Simulation summary

Hg₂RhV₂S₆ (C2/m) | r²SCAN+rVV10 | magnetic moment at the Rh site -0.04 μ_B | magnetic moment at the V site 0.95 μ_B
CoRhPd (Cmcm) | r²SCAN | magnetic moment at the Co site 2.23 μ_B | magnetic moment at the Rh site 1.06 μ_B | magnetic moment at the Pd site 0.33 μ_B
Nb2Cr (I4/mmm) | r²SCAN | magnetic moment at the Nb site -0.13 μ_B | magnetic moment at the Cr site 0.63 μ_B
Sr5Ca4 (I4/mmm) | r²SCAN | magnetic moment at the Ca site 0.06 μ_B
TiCoPt₆ (P4/mmm) | r²SCAN | magnetic moment at the Co site 2.38 μ_B
Cs2Cu2PuO6 (R-3m) | r²SCAN | magnetic moment at the Cu site -0.43 μ_B | magnetic moment at the Pu site 1.77 μ_B | magnetic moment at the O site -0.20 μ_B
CoNiCu₂ (R3m) | r²SCAN | magnetic moment at the Co site 1.98 μ_B | magnetic moment at the Ni site 0.68 μ_B
Fe₇Al (I4/mmm) | r²SCAN | magnetic moment at the Al site -0.15 μ_B
Sr₂NiSbO₆ (C2/m) | r²SCAN+U | magnetic moment at the Ni site 1.20 μ_B
ScZrFe₄ (F-43m) | r²SCAN | magnetic moment at the Sc site -0.67 μ_B | magnetic moment at the Zr site -0.83 μ_B | magnetic moment at the Fe site 2.51 μ_B
RbLi₂PuBr₆ (R3) | r²SCAN+rVV10 | magnetic moment at the Pu site 4.81 μ_B
Na2CeNpBr8 (P-1) | r²SCAN+U | magnetic moment at the Ce site 1.01 μ_B | magnetic moment at the Np site 3.76 μ_B
GdNpRu2 (P4/mmm) | r²SCAN | magnetic moment at the Gd site 7.20 μ_B | magnetic moment at the Np site 3.10 μ_B | magnetic moment at the Ru site -0.61 μ_B
ZrVTe4 (P2/m) | r²SCAN+rVV10 | magnetic moment at the V site 1.77 μ_B
Rb3Ag2NiF9 (P-3m1) | r²SCAN+U | magnetic moment at the Ag site 0.53 μ_B | magnetic moment at the Ni site -1.63 μ_B
FrCeS₂ (R-3m) | r²SCAN+rVV10 | magnetic moment at the Ce site 0.99 μ_B
C₂₂H₂₀CuN₄O₆ (P-1) | r²SCAN+rVV10 | magnetic moment at the Cu site 0.63 μ_B